{"compound": "Ca3AlP3", "space_group": "Pnma", "system": "substitutional O on the P site (O_P), 4c site (0.1, 0.25, 0.88), most favorable growth conditions for this defect", "method": "r2SCAN with HSE06 band edges", "E_f(q = +1, E_F = E_VBM) [eV]": -0.26, "E_f(q = 0, E_F = E_VBM) [eV]": 1.28, "E_f(q = -1, E_F = E_VBM) [eV]": 3.05}
{"compound": "PdF4", "space_group": "Fdd2", "system": "H interstitial defect (H_i), in equilibrium with the competing phases the host would decompose into", "method": "r2SCAN with HSE06 band edges", "E_f(q = +1, E_F = E_VBM) [eV]": -1.00, "E_f(q = 0, E_F = E_VBM) [eV]": 0.46}
{"compound": "NaPrO2", "space_group": "I41/amd", "system": "substitutional N on the O site (N_O), under the most favorable growth conditions for the defect", "method": "r2SCAN with HSE06 band edges", "remark": "further charges may be stable", "E_f(q = 0, E_F = E_VBM) [eV]": 1.67, "E_f(q = -1, E_F = E_VBM) [eV]": 3.91}
{"compound": "KBaYSi2O7", "space_group": "P21/c", "system": "Ba-on-K antisite (Ba_K), under the most favorable growth conditions for the defect", "method": "r2SCAN with HSE06 band edges", "remark": "further charges may be stable", "E_f(q = +1, E_F = E_VBM) [eV]": -4.19, "E_f(q = 0, E_F = E_VBM) [eV]": 1.50, "E_f(q = -1, E_F = E_VBM) [eV]": 8.52}
{"compound": "SrAgP", "space_group": "P63/mmc", "system": "Ag-on-Sr antisite (Ag_Sr), under the most favorable growth conditions for the defect", "method": "r2SCAN with HSE06 band edges", "remark": "further charges may be stable", "E_f(q = -1, E_F = E_VBM) [eV]": 1.12, "E_f(q = -3, E_F = E_VBM) [eV]": 3.17}
{"compound": "kesterite Ag2ZnSnTe4", "system": "vacant Sn site (Va_Sn), under the most favorable growth conditions for the defect", "method": "r2SCAN+rVV10 with HSE06 band edges", "remark": "further charges may be stable", "E_f(q = -4, E_F = E_VBM) [eV]": 5.55}
{"compound": "Al2Se3", "space_group": "Cc", "system": "vacant Se site (Va_Se), lattice site 4a (0.14 0.42 0.36), growth environment most favourable for its incorporation", "method": "r2SCAN+rVV10 with HSE06 band edges", "E_f(q = 0, E_F = E_VBM) [eV]": 0.83, "E_f(q = -1, E_F = E_VBM) [eV]": 3.71, "E_f(q = -2, E_F = E_VBM) [eV]": 6.20}
{"compound": "Mg2ZnSeS2", "space_group": "Cmc21", "system": "substitutional F on the S site (F_S), under the most favorable growth conditions for the defect", "method": "r2SCAN with HSE06 band edges", "remark": "further charges may be stable", "E_f(q = +1, E_F = E_VBM) [eV]": -0.79, "E_f(q = 0, E_F = E_VBM) [eV]": 2.18, "E_f(q = -1, E_F = E_VBM) [eV]": 5.05}
{"compound": "w-BN", "system": "vacant N site (Va_N), under the most favorable growth conditions for the defect", "method": "r2SCAN with HSE06 band edges", "remark": "further charges may be stable", "E_f(q = +3, E_F = E_VBM) [eV]": 0.16, "E_f(q = +2, E_F = E_VBM) [eV]": 0.57, "E_f(q = +1, E_F = E_VBM) [eV]": 1.19, "E_f(q = 0, E_F = E_VBM) [eV]": 5.56, "E_f(q = -1, E_F = E_VBM) [eV]": 10.24, "E_f(q = -2, E_F = E_VBM) [eV]": 14.39}
{"compound": "Cs3Al2Sb3", "space_group": "P21/m", "system": "vacant Al site (Va_Al), under the most favorable growth conditions for the defect", "method": "r2SCAN+rVV10 with HSE06 band edges", "remark": "further charges may be stable", "E_f(q = +1, E_F = E_VBM) [eV]": 0.87, "E_f(q = 0, E_F = E_VBM) [eV]": 1.68, "E_f(q = -1, E_F = E_VBM) [eV]": 1.92, "E_f(q = -3, E_F = E_VBM) [eV]": 4.30}
{"compound": "rock-salt BaTe", "space_group": "Fm-3m", "system": "substitutional Sr on the Ba site (Sr_Ba), under the most favorable growth conditions for the defect", "method": "r2SCAN+rVV10 with HSE06 band edges", "E_f(q = +2, E_F = E_VBM) [eV]": 1.00, "E_f(q = 0, E_F = E_VBM) [eV]": 0.01}
{"compound": "Li2HfO3", "space_group": "C2/c", "system": "vacant Hf site (Va_Hf), under the most favorable growth conditions for the defect", "method": "r2SCAN with HSE06 band edges", "E_f(q = +4, E_F = E_VBM) [eV]": 2.71, "E_f(q = +3, E_F = E_VBM) [eV]": 3.50, "E_f(q = +1, E_F = E_VBM) [eV]": 5.46, "E_f(q = 0, E_F = E_VBM) [eV]": 6.54, "E_f(q = -1, E_F = E_VBM) [eV]": 8.14, "E_f(q = -2, E_F = E_VBM) [eV]": 9.96}
{"compound": "La2Pd2O5", "space_group": "P42/m", "system": "Pd-on-La antisite (Pd_La), under the most favorable growth conditions for the defect", "method": "r2SCAN with HSE06 band edges", "remark": "further charges may be stable", "E_f(q = 0, E_F = E_VBM) [eV]": 1.33, "E_f(q = -1, E_F = E_VBM) [eV]": 2.08, "E_f(q = -2, E_F = E_VBM) [eV]": 5.66, "E_f(q = -3, E_F = E_VBM) [eV]": 8.53}
{"compound": "PtF4", "space_group": "Fdd2", "system": "Li interstitial defect (Li_i), under the most favorable growth conditions for the defect", "method": "r2SCAN with HSE06 band edges", "E_f(q = +1, E_F = E_VBM) [eV]": -1.32, "E_f(q = 0, E_F = E_VBM) [eV]": 1.00}
{"compound": "Li2MgSi", "space_group": "P-43m", "system": "substitutional Zn on the Li site (Zn_Li), lattice site 1a (0 0 0), growth environment most favourable for its incorporation", "method": "r2SCAN with HSE06 band edges", "E_f(q = +1, E_F = E_VBM) [eV]": 0.38, "E_f(q = 0, E_F = E_VBM) [eV]": 0.86}
{"compound": "HgGa4P4Se", "space_group": "R3m", "system": "vacant P site (Va_P), lattice site 3a (0 0 0.05), growth environment most favourable for its incorporation", "method": "r2SCAN with HSE06 band edges", "remark": "further charges may be stable", "E_f(q = +1, E_F = E_VBM) [eV]": 1.99, "E_f(q = 0, E_F = E_VBM) [eV]": 2.41, "E_f(q = -1, E_F = E_VBM) [eV]": 3.40, "E_f(q = -2, E_F = E_VBM) [eV]": 4.85, "E_f(q = -3, E_F = E_VBM) [eV]": 6.35}
{"compound": "YSnF7", "space_group": "P21/c", "system": "interstitial Sn, in the growth that favours it most", "method": "r2SCAN with HSE06 band edges", "remark": "further charges may be stable", "E_f(q = +3, E_F = E_VBM) [eV]": -9.12, "E_f(q = +2, E_F = E_VBM) [eV]": -7.85, "E_f(q = +1, E_F = E_VBM) [eV]": -2.65, "E_f(q = 0, E_F = E_VBM) [eV]": 2.06}
{"compound": "Sm(IO3)3", "space_group": "P21/c", "system": "interstitial O, in equilibrium with the phases into which the crystal would decompose", "method": "r2SCAN with HSE06 band edges", "remark": "further charges may be stable", "E_f(q = 0, E_F = E_VBM) [eV]": 1.68, "E_f(q = -1, E_F = E_VBM) [eV]": 4.36, "E_f(q = -2, E_F = E_VBM) [eV]": 6.97}
{"compound": "CaO2", "space_group": "C2/c", "system": "Cl on O's site, in equilibrium with the phases into which the crystal would decompose", "method": "r2SCAN with HSE06 band edges", "E_f(q = +1, E_F = E_VBM) [eV]": 1.74, "E_f(q = 0, E_F = E_VBM) [eV]": 3.01, "E_f(q = -1, E_F = E_VBM) [eV]": 4.83}
{"compound": "Ag2Mo2O7", "space_group": "P-1", "system": "substitutional C on the O site (C_O), 2i site, fractional coordinates 0.14, 0.75, 0.84, in equilibrium with the competing phases the host would decompose into", "method": "r2SCAN with HSE06 band edges", "E_f(q = +3, E_F = E_VBM) [eV]": 3.33, "E_f(q = +2, E_F = E_VBM) [eV]": 4.91, "E_f(q = +1, E_F = E_VBM) [eV]": 6.36, "E_f(q = -1, E_F = E_VBM) [eV]": 9.81, "E_f(q = -2, E_F = E_VBM) [eV]": 11.99}
{"compound": "ScSe2", "space_group": "C2/m", "system": "substitutional As on the Se site (As_Se), 4i site, fractional coordinates 0.46, 0, 0.79, growth regime where this defect forms most readily", "method": "r2SCAN with HSE06 band edges", "E_f(q = +1, E_F = E_VBM) [eV]": 1.67, "E_f(q = 0, E_F = E_VBM) [eV]": 1.75, "E_f(q = -1, E_F = E_VBM) [eV]": 2.35}
{"compound": "In6Se7", "space_group": "P21/m", "system": "substitutional P on the Se site (P_Se), crystallographic site 2e at (0.24, 0.25, 0.23), synthesis conditions most favoring the defect", "method": "r2SCAN+rVV10 with HSE06 band edges", "E_f(q = +1, E_F = E_VBM) [eV]": 1.51, "E_f(q = 0, E_F = E_VBM) [eV]": 0.75, "E_f(q = -1, E_F = E_VBM) [eV]": 0.76}
{"compound": "vacancy-ordered double perovskite Cs2TeI6", "system": "native I interstitial (I_i), in equilibrium with the competing phases the host would decompose into", "method": "r2SCAN+rVV10 with HSE06 band edges", "E_f(q = +1, E_F = E_VBM) [eV]": 0.59, "E_f(q = 0, E_F = E_VBM) [eV]": 1.76, "E_f(q = -1, E_F = E_VBM) [eV]": 3.45}
{"compound": "P4ON6", "space_group": "Pnnm", "system": "O-on-N antisite (O_N), 8h position, fractional coordinates 0.18, 0.88, 0.3, at the chemical potentials of the compound's decomposition products", "method": "r2SCAN with HSE06 band edges", "E_f(q = +1, E_F = E_VBM) [eV]": -1.81, "E_f(q = 0, E_F = E_VBM) [eV]": 2.15, "E_f(q = -1, E_F = E_VBM) [eV]": 4.96}